| compound | space group | theory | result |
|---|---|---|---|
| KTl3Mo2O8 | P-3m1 | DFT-r2SCAN | nearest neighbours (Mo–O) 1.77 Å; nearest neighbours (Tl–O) 2.41 Å; nearest neighbours (K–O) 2.69 Å |
| Ti₂HfC | R3̄m | DFT-r2SCAN | nearest neighbours (Ti–C) 2.13 Å; nearest neighbours (Hf–Hf) 3.07 Å |
| LaYAl2 | Amm2 | DFT-r2SCAN | nearest neighbours (Al–Al) 2.65 Å; nearest neighbours (Y–Al) 3.21 Å; nearest neighbours (La–Al) 3.24 Å |
| WV₃ | P4/mmm | DFT-r2SCAN | nearest neighbours (V–V) 2.63 Å; nearest neighbours (V–W) 2.63 Å |